DFT results

## ScRuP in P-62m, neutral Ru vacancy, Ru-rich
r2SCAN results
formation energy: 1.36 eV

## Nb6LuCl18 in No. 148, neutral niobium monovacancy, Nb-rich
r²SCAN+rVV10 results
formation energy: 4.64 eV

## Ni2Ir3La in No. 191, neutral lanthanum monovacancy, 36-atom host supercell, chemical potentials taken from the elemental phases
PET-OMat-S (machine-learned potential) results
formation energy: 6.12 eV

## InGd3O6 in No. 148, neutral oxygen monovacancy, O-rich
r2SCAN results
formation energy: 5.51 eV